{"compound": "Hf₃CN₂", "space_group": "P6̄2m", "method": "r2SCAN+D3(BJ)-ATM", "unit cell volume (6 atoms) [Å³]": 73.20, "volume per atom [Å³]": 12.20}
{"compound": "LaNiRhSn₂", "space_group": "P4/nmm", "method": "r2SCAN", "unit cell volume [Å³]": 208.6, "number of formula units Z": 2}
{"compound": "Rb₂OsI₂Br₄", "space_group": "Fmmm", "method": "r2SCAN+rVV10", "volume of the unit cell [Å³]": 1216, "number of atoms in the cell": 36}
{"compound": "Sr₂NiIr", "space_group": "R3m", "method": "r2SCAN+rVV10", "cell volume V (hexagonal axes) [Å³]": 360.0, "number of atoms in the cell": 12, "volume per atom [Å³]": 30.00}
{"compound": "Zn₂SeS", "space_group": "R3m", "method": "PBEsol", "cell volume V (hexagonal axes, 12 atoms) [Å³]": 208.8}
{"compound": "Na3Ni2GaO6", "space_group": "C2/m", "method": "r2SCAN+U", "unit-cell volume [Å³]": 239.3, "number of formula units Z": 2}
{"compound": "NaGa(SeO₃)₂", "space_group": "Pnma", "method": "r2SCAN", "volume of the unit cell (Z = 4) [Å³]": 519.6}
{"compound": "Ti₂Ni₃As₄", "space_group": "P3̄m1", "method": "r2SCAN+rVV10", "unit cell volume [Å³]": 136.0, "number of formula units Z": 1, "volume per atom [Å³]": 15.11}
{"compound": "Pd₄CuAg", "space_group": "P1̄", "method": "PBEsol", "cell volume V [Å³]": 86.43, "number of atoms in the cell": 6}
{"compound": "Ba₂AuCu", "space_group": "Fm3̄m", "method": "vdW-DF-cx", "unit cell volume (Z = 4) [Å³]": 468.7}
{"compound": "K₃NaSe₂", "space_group": "Ibam", "method": "r2SCAN+rVV10", "conventional cell volume [Å³]": 767.5, "number of formula units Z": 4, "volume per atom [Å³]": 31.98}
{"compound": "Ga₃Al₃P₄As₂", "space_group": "Pmm2", "method": "PET-OMat-S (machine-learned potential)", "cell volume (Z = 1) [Å³]": 261.1}